DFT results

Formula	Space group	Method	Result
K3NiO2	P42/mnm, no. 136	DFT (r2SCAN)	principal component of the electric field gradient at the nickel site -16.4 ×10²¹ V/m²; EFG asymmetry (Ni) 0.99; unsigned quadrupole coupling constant (QCC) of Ni 64.1 MHz; highest pure quadrupole resonance frequency of nickel 36.9 MHz; principal component of the electric field gradient at the oxygen site -4.05 ×10²¹ V/m²; EFG asymmetry (O) 0.31
CaW2O6	C2/m, no. 12	r²SCAN+U	principal component of the electric field gradient at the calcium site -1.38 ×10²¹ V/m²; EFG asymmetry (Ca) 0.53; unsigned quadrupole coupling constant (QCC) of Ca 1.36 MHz; highest pure quadrupole resonance frequency of calcium 0.283 MHz; principal component of the electric field gradient at the tungsten site 14.8 ×10²¹ V/m²; EFG asymmetry (W) 0.83
bandylite (Cu[B(OH)4]Cl)	-	r²SCAN+U	principal component of the electric field gradient at the oxygen site -13.6 ×10²¹ V/m²; EFG asymmetry (O) 0.60; unsigned quadrupole coupling constant (QCC) of O 8.41 MHz; highest pure quadrupole resonance frequency of oxygen 2.38 MHz; principal component of the electric field gradient at the chlorine site 1.46 ×10²¹ V/m²; EFG asymmetry (Cl) 0.00
Nb4Mo3Re	Pmmm	DFT (r2SCAN)	principal component of the electric field gradient at the rhenium site 4.01 ×10²¹ V/m²; EFG asymmetry (Re) 0.21; unsigned quadrupole coupling constant (QCC) of Re 188 MHz; highest pure quadrupole resonance frequency of rhenium 56.0 MHz
Y4GeBi2	I-42d, no. 122	r²SCAN+rVV10	principal component of the electric field gradient at the bismuth site -18.2 ×10²¹ V/m²; EFG asymmetry (Bi) 0.92; unsigned quadrupole coupling constant (QCC) of Bi 186 MHz; highest pure quadrupole resonance frequency of bismuth 28.7 MHz
SnN2F4	P-1	r²SCAN+rVV10	principal component of the electric field gradient at the tin site -25.2 ×10²¹ V/m²; EFG asymmetry (Sn) 0.77; principal component of the electric field gradient at the nitrogen site -11.5 ×10²¹ V/m²; EFG asymmetry (N) 0.00; unsigned quadrupole coupling constant (QCC) of N 5.66 MHz; highest pure quadrupole resonance frequency of nitrogen 4.25 MHz
Fr2TlInBr6	Fm-3m, no. 225	r²SCAN+rVV10	principal component of the electric field gradient at the francium site 0.00 ×10²¹ V/m²; principal component of the electric field gradient at the thallium site 0.00 ×10²¹ V/m²; principal component of the electric field gradient at the indium site 0.00 ×10²¹ V/m²; principal component of the electric field gradient at the bromine site 26.4 ×10²¹ V/m²; EFG asymmetry (Br) 0.00; unsigned quadrupole coupling constant (QCC) of Br 197 MHz
TlAg(BF4)2	R-3, no. 148	DFT (r2SCAN)	principal component of the electric field gradient at the thallium site 0.096 ×10²¹ V/m²; EFG asymmetry (Tl) 0.00; principal component of the electric field gradient at the silver site 0.191 ×10²¹ V/m²; EFG asymmetry (Ag) 0.00; principal component of the electric field gradient at the boron site 0.034 ×10²¹ V/m²; EFG asymmetry (B) 0.00
Rb2PbBr4	Pbam	r²SCAN+rVV10	principal component of the electric field gradient at the rubidium site -2.48 ×10²¹ V/m²; EFG asymmetry (Rb) 0.88; unsigned quadrupole coupling constant (QCC) of Rb 8.02 MHz; highest pure quadrupole resonance frequency of rubidium 4.50 MHz; principal component of the electric field gradient at the lead site -14.5 ×10²¹ V/m²; EFG asymmetry (Pb) 0.65
V7Ga3H2	Cmmm, no. 65	DFT (r2SCAN)	principal component of the electric field gradient at the hydrogen site -0.58 ×10²¹ V/m²; EFG asymmetry (H) 0.68; unsigned quadrupole coupling constant (QCC) of H 0.040 MHz; highest pure quadrupole resonance frequency of hydrogen 0.037 MHz
FrMnF4·2H2O	C2/c, no. 15	r²SCAN+U	principal component of the electric field gradient at the francium site 11.7 ×10²¹ V/m²; EFG asymmetry (Fr) 0.42; principal component of the electric field gradient at the manganese site -4.79 ×10²¹ V/m²; EFG asymmetry (Mn) 0.08; unsigned quadrupole coupling constant (QCC) of Mn 38.2 MHz; highest pure quadrupole resonance frequency of manganese 11.4 MHz
BaCa2Ag9	R-3m, no. 166	DFT (r2SCAN)	principal component of the electric field gradient at the barium site 8.10 ×10²¹ V/m²; EFG asymmetry (Ba) 0.00; unsigned quadrupole coupling constant (QCC) of Ba 46.2 MHz; highest pure quadrupole resonance frequency of barium 23.1 MHz; principal component of the electric field gradient at the calcium site 0.22 ×10²¹ V/m²; EFG asymmetry (Ca) 0.00